Computed values

Formula; Symmetry; Theory; Result
TlAg3Te2; C2/m, monoclinic; r²SCAN+rVV10; unit-cell volume (Z = 4) 631.7 Å³
ordered Ta1.5Nb0.5O5; Pm, monoclinic; SevenNet-0 (machine-learned potential); "unit-cell volume 260.7 Å³; number of atoms in the cell 14; volume per atom 18.62 Å³"
CoZnVGe2; Pmma, orthorhombic; DFT-PBE; "unit-cell volume 145.7 Å³; number of atoms in the cell 10; volume per atom 14.57 Å³"
MnPdCl6; P-31m, trigonal; r²SCAN+U+rVV10; "unit-cell volume 196.6 Å³; number of formula units Z 1"
β-Zr; Im-3m, cubic; CHGNet 0.3.0 (machine-learned potential); unit-cell volume (2 atoms) 45.94 Å³
RbKAu2SeS; Amm2, orthorhombic; PET-MAD-S 1.6 (machine-learned potential); "unit-cell volume 367.5 Å³; number of formula units Z 2"
Ca6SnSiO2; P4/mmm, tetragonal; SevenNet-l3i5 (machine-learned potential); "unit-cell volume 218.9 Å³; number of formula units Z 1"
C13H10N4Te5; C2, monoclinic; HSE06+D3; unit-cell volume (64 atoms) 974.6 Å³